Simulation summary

When orthorhombic CaMgGa$_6$ (Pmm2) is calculated with r²SCAN, the quadrupole coupling size (Mg) is 1.46 MHz and the highest NQR line (Mg) is 0.437 MHz.
When monoclinic Na$_2$BeGeO$_4$ (P2$_1$/c) (temperature: 300 K) is calculated with r²SCAN, the median free path (heat carriers) is 25 nm, the median speed (heat carriers) is 3.4 km/s and the median lifetime (heat carriers) is 6.0 ps.
We ran GGA-PBEsol on monoclinic BeZn$_3$SeTe$_3$ (Cm) (remark: doubtful) and found that its mean electronic relative permittivity is 8.195 and its long-wavelength refractive index (mean over directions) is 2.863.
We ran HSE on Rb₂IrCl₂F₄ (C2/m) and found that its computed least direct gap is 2.22 eV.
We ran r²SCAN on rhombohedral La$_3$Ni$_7$Pd$_2$ (R$\bar{3}$m) and found that its colour CIELAB (L*) is 80, its colour CIELAB (a*) is -1, its colour CIELAB (b*) is 3 and its colour CIELAB (C*) is 3.
We ran r2SCAN+rVV10 with HSE06 band edges on a gallium-on-selenium antisite defect in orthorhombic BaGa$_2$Se$_4$ (Cccm) (8k position, fractional coordinates 0.25, 0.25, 0.16) (remark: further charges may be stable) and found that its zero phonon line (hole capture at charge 0) is 1.85 eV, its relaxation energy (hole capture at charge 0) is 0.52 eV, its mean phonon energy (hole capture at charge 0) is 18 meV, its lower bound on the Huang Rhys factor (hole capture at charge 0) is 29.4, its classical barrier to nonradiative capture (hole capture at charge 0) is 0.86 eV and its emission peak if radiative (hole capture at charge 0) is 1.33 eV.
When triclinic C$_{11}$H$_{17}$Br$_2$InN$_4$OS (P$\bar{1}$) is calculated with r2SCAN+rVV10, the energy above hull is 209 meV/atom, the cohesive energy is 4.40 eV/atom and the density is 2.20 g/cm³.
When Sr/CdS(000$\bar{1}$) is calculated with r²SCAN, the interface energy is -4.73 J/m².
When amorphous PbO-Bi$_2$O$_3$-Ga$_2$O$_3$ (molar ratio 57.1:25:17.9) is calculated with r2SCAN+rVV10 (remark: a learned potential made the glass), the electronic dielectric constant is 4.84 and the static dielectric constant is 21.7.
When orthorhombic AgCuS(010) on cubic SrTiO$_3$(100) is calculated with r2SCAN+rVV10 with HSE06 band edges, the valence offset (film less substrate) is 0.62 eV and the conduction offset (film less substrate) is -1.58 eV.
We ran r2SCAN+rVV10 on orthorhombic LiBaYTe$_3$ (Cmcm) and found that its electron mass (along a) is 0.28 m_e, its electron mass (along b) is 0.57 m_e and its electron mass (along c) is 0.76 m_e.
We ran HSE on AgGaSe2 (Cm) and found that its density of states within about 0.4 eV of the Fermi level is 0.111 states/eV per atom.